DFT results

## triclinic PtICl (#2)
DFT (r2SCAN) results
cell volume V (Z = 6): 561.1 Å³

## rhombohedral ZnHgSSe (#160)
DFT (PBEsol) results
volume of the conventional unit cell (hexagonal axes): 286.5 Å³
number of formula units Z: 3

## orthorhombic AlSb (#63)
DFT (r2SCAN) results
conventional cell volume (Z = 4): 199.6 Å³

## triclinic C16H11IS (#1)
HSE06+D3 results
volume of the conventional unit cell: 343.3 Å³
number of atoms in the cell: 29

## InGeO3 (P-31m)
SevenNet-l3i5 (machine-learned potential) results
volume of the conventional unit cell: 151.9 Å³
number of formula units Z: 2

## orthorhombic Sn2La3Ca3 (#47)
optB88-vdW results
unit cell volume: 262.9 Å³
number of atoms in the cell: 8
volume per atom: 32.86 Å³

## Pd2AgCuIn (R3m)
DFT (r2SCAN) results
cell volume V (hexagonal axes, Z = 3): 242.1 Å³
volume per atom: 16.14 Å³

## hexagonal BiMn (#194)
DFT (PBE) results
volume of the conventional unit cell (4 atoms): 92.72 Å³

## wurtzite ZnTe (P63mc)
PET-OMAD-S+D3(BJ) (machine-learned potential) results
unit cell volume: 107.9 Å³
number of atoms in the cell: 4
volume per atom: 26.97 Å³

## triclinic Ni2Cu4Pt (#2)
EAM (force field) results
volume of the conventional unit cell (7 atoms): 80.42 Å³

## elpasolite InNaK2F6
DFT (r2SCAN) results
unit cell volume: 622.8 Å³
number of formula units Z: 4
volume per atom: 15.57 Å³

## cubic AuPd7 (#225)
DFT (r2SCAN) results
volume of the unit cell: 489.3 Å³
number of formula units Z: 4

## orthorhombic TaScO4 (#36)
SevenNet-l3i5 (machine-learned potential) results
conventional cell volume (Z = 4): 314.4 Å³
volume per atom: 13.10 Å³

## Li3NbSe4 (Pmn21)
r2SCAN+rVV10 results
cell volume V (16 atoms): 397.0 Å³

## SnGeSi2S8 (Pmmm)
DFT (PBEsol) results
unit cell volume: 230.9 Å³
number of atoms in the cell: 12

## tetragonal In5IrHf (#123)
PET-OMat-S (machine-learned potential) results
volume of the conventional unit cell (7 atoms): 155.9 Å³

## tetragonal SnS2 (#140)
DFT (r2SCAN) results
unit-cell volume: 271.4 Å³
number of atoms in the cell: 12
volume per atom: 22.61 Å³

## cubic CuZr2Se4 (#227)
MACE-MPA-0 (machine-learned potential) results
unit cell volume: 1319 Å³
number of atoms in the cell: 56

## monoclinic UTm2Cs2S6 (#12)
r2SCAN+rVV10 results
unit cell volume (22 atoms): 669.2 Å³

## orthorhombic GeSn3O8 (#47)
PET-OMAD-S (machine-learned potential) results
unit cell volume: 138.2 Å³
number of atoms in the cell: 12
volume per atom: 11.52 Å³

## trigonal IrKTe2 (#164)
DFT (PBEsol) results
conventional cell volume (Z = 1): 110.6 Å³

## tetragonal AlYO2S (#99)
WC results
volume of the conventional unit cell: 72.74 Å³
number of formula units Z: 1

## CoNiAl2 (P4/mmm)
MACE-MPA-0 (machine-learned potential) results
unit cell volume: 47.21 Å³
number of atoms in the cell: 4

## rhombohedral HgCdSeTe (#160)
DFT (PBEsol) results
unit cell volume (hexagonal axes): 757.0 Å³
number of atoms in the cell: 24